Calculations on Zr6GeBi2 (P-62m, hexagonal) with DFT-r2SCAN yield a volume of the conventional unit cell (Z = 1) of 204.2 Å³. Calculations on PdVGeSi (Pm) with PET-OMat-S (machine-learned potential) yield a cell volume of 121.3 Å³ and a number of formula units Z of 2. With DFT-r2SCAN, we obtain for Cu2P (Fm-3m, cubic) a unit cell volume (Z = 4) of 161.5 Å³ and a volume per atom of 13.46 Å³. With DFT-r2SCAN, we obtain for Pd12MoMg3 (P4/mmm, tetragonal) a volume of the conventional unit cell of 241.6 Å³, a number of formula units Z of 1 and a volume per atom of 15.10 Å³. Calculations on V2NiCoSb4 (P-3m1, trigonal) with SevenNet-l3i5 (machine-learned potential) yield a unit cell volume (Z = 1) of 149.8 Å³. Calculations on ScLaCaSi2 (P4/mbm, tetragonal) with DFT-r2SCAN yield a conventional cell volume (20 atoms) of 496.6 Å³. With DFT-r2SCAN, we obtain for In3C2 (P321, trigonal) a cell volume V of 1572 Å³ and a number of formula units Z of 15. With DFT-r2SCAN, we obtain for TbY2Pd (Pnma) a unit cell volume (16 atoms) of 450.7 Å³. With DFT-HSE06, we obtain for Mo2WGaLiO8 (Cm, monoclinic) a unit cell volume of 283.4 Å³ and a number of atoms in the cell of 26. With PET-MAD-S 1.6 (machine-learned potential), we obtain for YSc2AlN4 (I-4m2) a unit-cell volume of 186.0 Å³ and a number of atoms in the cell of 16. Calculations on NaLiGa2Te4 (I-4) with PET-MAD-S 1.6 (machine-learned potential) yield a volume of the conventional unit cell of 516.0 Å³ and a number of atoms in the cell of 16. With PET-OMAD-S (machine-learned potential), we obtain for NbTaTl2S5O (Pmmm, orthorhombic) a volume of the conventional unit cell (Z = 1) of 207.4 Å³.